Computed values

## HfNiSi in Pnma
HSE06 + spin-orbit coupling results
intrinsic Seebeck coefficient at room temperature: -30 μV K⁻¹
intrinsic Seebeck coefficient at 600 K: -34 μV K⁻¹
intrinsic Seebeck coefficient at 900 K: -36 μV K⁻¹

## Sn₂Pb₃CdS₆ in Pm, under an applied pressure of 3 GPa
GGA-PBEsol results
V/N: 23.0 Å³/atom

## Ge2V2O7 in C2/c
r2SCAN+U results
distance to the convex hull: 58 meV atom⁻¹
crystal density: 4.26 g/cc

## Rh₂CaB₂ in Fddd
r2SCAN + spin-orbit coupling results
remark: The undoped crystal's own electrons and holes change the coefficient by 10 μV/K or more up to 10²¹ per cm³ at 300 K, up to 10²¹ at 600 K and up to 10²¹ at 900 K, and the second set's often at heavier doping and lower temperature too. Those values hang on the overlap, and on giving electrons and holes the same relaxation time. r2SCAN can close a real gap. HSE06 gives these bands no gap
σcc/τ at zero doping and T = 300 K: 65 ×10¹⁸ per Ω m s
σcc/τ at zero doping and T = 600 K: 73 ×10¹⁸ per Ω m s
σcc/τ at zero doping and T = 900 K: 85 ×10¹⁸ per Ω m s